Calculations on Cs₂Hg₂Te₄U (P2/m) with r²SCAN+rVV10 shifted to the HSE06 gap yield a 589 nm index of refraction with vibration direction approximately normal to (100) of 2.73, a real part of the refractive index for E ∥ b at 589 nm of 3.40 and a refractive index (589 nm, 4° from c) of 4.13. Calculations on tin monosulfide (SnS) (P1̄) with r²SCAN+rVV10 yield an elastic constant C44 of 17.0 GPa, an elastic constant C55 of 16.3 GPa, an elastic constant C66 of 14.0 GPa, an elastic constant C14 of 6.5 GPa, an elastic constant C15 of 2.0 GPa and an elastic constant C16 of -1.5 GPa. With DFT (r2SCAN), we obtain for B₂CrV₂ (P4/mbm) a real part of the dielectric function at 633 nm of 4.4 and an imaginary part of the relative permittivity at 633 nm of 25. With DFT (r2SCAN), we obtain for RuSi2 (I4/mcm) (on the lattice of CoSi2) an average nearest-neighbour interatomic distance of 2.325 angstrom and an average distance from the Ru site to its 10 nearest neighbors of 2.397 angstrom. Calculations on BaMg5Sb4 (P-3m1) with r²SCAN+rVV10 yield a specific isochoric heat capacity c_v at T = 298 K of 0.318 J/g·K. Calculations on Fe₂Rh₅Si (Pbam) with Meep, on r²SCAN yield a WGP extinction ratio at 248 nm of 22.5 dB and a 248 nm transmittance as a wire-grid polarizer of 47 %. With r²SCAN+rVV10, we obtain for Ce₃Rb₄Se₈Y (R3̄m) a net magnetization of 0.023 T. Calculations on SrCuZnF6 (C2) with hybrid DFT (HSE06) yield a magnitude of the largest Cu magnetic moment within atomic spheres of 0.82 μB. Calculations on AgPd₃ (Cmmm) with r²SCAN + SOC yield a μ₀M_spin of 0.13 T. Calculations on HfZnCuAl (F-43m) with DFT-PBEsol yield a lowest zone-center optical phonon frequency (negative if imaginary) of 137.5 1/cm, an electron-phonon coupling constant λ of 0.349 and an average distance an electron travels between collisions at 300 K of 9.122 nm. Calculations on In₆La₅Mg (Immm) with DFT (r2SCAN) yield a Fermi-level density of states of 0.58 per eV per atom. Calculations on Ta5W4Ru (P4/mmm) with DFT (r2SCAN) yield a CIE L* of 79, a CIELAB a* of 2, a CIELAB b* of 3 and a chroma (C*_ab) of 3. Calculations on Ag₁₀CaPd₂ (Fmmm) with DFT (r2SCAN) yield a volume per atom of 18.5 Å^3/atom. With DFT (r2SCAN), we obtain for LaNi4Sn (Cmmm) a reflectance at 450 nm of 50 %, a reflectance at 550 nm of 57 %, a reflectance at 633 nm of 63 % and a reflectance at 650 nm of 63 %. Calculations on a Cl_S center in aluminum sulfide (Al₂S₃) (I4₁/amd) (Wyckoff site 16h, x = 0, y = 0.01, z = 0.08, growth conditions giving the lowest defect formation energy) with r²SCAN with HSE06 band edges yield a formation energy at the VBM for charge state +1 of -1.65 eV, a formation energy at the VBM for charge state 0 of 0.89 eV and a formation energy at the VBM for charge state -1 of 3.87 eV. Calculations on Zn2OS (I-42d) with hybrid DFT (HSE06) yield a high-frequency dielectric constant of 4.75, an index of refraction of 2.18, a n_max − n_min of 0.009, a normal-incidence reflectance below the band gap of 0.138 and an electronic polarizability of 8.07 Å³ per formula unit. With PET-OMat-S (machine-learned potential), we obtain for CuNiSiSr (R3m) a lowest zone-center optical phonon frequency (negative if imaginary) of 78.05 1/cm. With PET-OMat-S (machine-learned potential), we obtain for CrNi₅ (Cmmm) a K_0 of 191 GPa. With DFT (r2SCAN), we obtain for ScTaO4 (C2/c) a CBM effective mass of 1.50 m₀. With r²SCAN+rVV10 shifted to the HSE06 gap, we obtain for C4H6FKN2O6S (P-1) a static index of refraction (electronic only) of 1.62, a high-frequency dielectric constant of 2.62, a RI at 589 nm of 1.64, a long-wavelength refractive-index anisotropy of 0.185, a birefringence at a wavelength of 589 nm of 0.197 and an Abbe's number of 52. Calculations on the (112) surface of Sr2Cu3O4Br2 (I4/mmm) (ending in Sr over CuO2Br2, from the bulk band edges) with DFT (r2SCAN) yield a surface EA of 3.66 eV. With DFT (LDA), we obtain for CaCu₂SiTe₄ (I4̄2m) a lowest zone-center optical phonon frequency (negative if imaginary) of 14.32 1/cm. Calculations on Ir₇Pt (Fm3̄m) with DFT (r2SCAN) yield a calculated bandgap of 0.00 eV. Calculations on Co₂Sc₅Sn (I4/mcm) with DFT (r2SCAN) yield a calculated bandgap of 0.00 eV.